CaPb4Se3S2 [Cm] by LDA (remark: doubtful: it includes the strain energy of another functional's geometry) => energy of mixing ΔE_mix (reference states: CaPb4S5 and CaPb4Se5, both in space group I4/m) 6.716 meV/atom